DFT results

Task: estimate the r²SCAN result for Zr$_2$AgAu$_2$ in P4/mbm, No. 127.
Answer: energy above hull (E$_{hull}$) 64 meV atom⁻¹, cohesive energy 4.63 eV/atom, electronic DOS g(E$_F$) 0.62 per eV per atom, bare Sommerfeld coefficient 7.25 mJ/(mol K²), density ρ 11.34 g/cm³ and DFT+SOC formation energy -0.458 eV/atom

Q: What does r²SCAN give for La3Cu3In in Cmcm?
A: The energy above hull (E$_{hull}$) is 34 meV atom⁻¹, the cohesive energy is 3.99 eV/atom, the electronic DOS g(E$_F$) is 0.87 per eV per atom, the bare Sommerfeld coefficient is 14.42 mJ/(mol K²) and the density ρ is 7.09 g/cm³.

Task: estimate the r2SCAN+rVV10 result for 4H-niobium(IV) selenide (NbSe2) in P-6m2, No. 187.
Answer: energy above hull (E$_{hull}$) 24 meV atom⁻¹, cohesive energy 5.04 eV/atom, electronic DOS g(E$_F$) 0.58 per eV per atom, bare Sommerfeld coefficient 4.11 mJ/(mol K²) and density ρ 6.24 g/cm³
Experiment gives NbSe2 (P-6m2) a density of 6.28 g/cm³ (layered hexagonal). Experiment gives NbSe2 (P63/mmc) a Sommerfeld coefficient of 20.49 mJ/(mol K²).

Task: estimate the r²SCAN result for SrMg$_3$Zn in P2$_1$/m, No. 11.
Answer: energy above hull (E$_{hull}$) 44 meV atom⁻¹, cohesive energy 1.77 eV/atom, electronic DOS g(E$_F$) 0.49 per eV per atom, bare Sommerfeld coefficient 5.85 mJ/(mol K²) and density ρ 2.90 g/cm³

Task: estimate the r²SCAN result for Ca6RhGa2 in P-62m.
Answer: energy above hull (E$_{hull}$) 42 meV atom⁻¹, cohesive energy 2.99 eV/atom, electronic DOS g(E$_F$) 0.41 per eV per atom, bare Sommerfeld coefficient 8.64 mJ/(mol K²) and density ρ 3.17 g/cm³

Task: estimate the r²SCAN result for YIn$_4$ in Imma, No. 74.
Answer: energy above hull (E$_{hull}$) 59 meV atom⁻¹, cohesive energy 3.11 eV/atom, electronic DOS g(E$_F$) 0.34 per eV per atom, bare Sommerfeld coefficient 4.05 mJ/(mol K²) and density ρ 7.27 g/cm³

Task: estimate the r²SCAN result for Zr$_6$OS in R-3, No. 148.
Answer: energy above hull (E$_{hull}$) 56 meV atom⁻¹, cohesive energy 6.17 eV/atom, electronic DOS g(E$_F$) 0.45 per eV per atom, bare Sommerfeld coefficient 8.56 mJ/(mol K²) and density ρ 6.22 g/cm³

Q: What does r²SCAN give for Ir$_2$FeAl in Fm-3m, No. 225?
A: The energy above hull (E$_{hull}$) is 20 meV atom⁻¹, the cohesive energy is 6.24 eV/atom, the electronic DOS g(E$_F$) is 0.50 per eV per atom, the bare Sommerfeld coefficient is 4.72 mJ/(mol K²), the density ρ is 14.34 g/cm³ and the DFT+SOC formation energy is -0.592 eV/atom.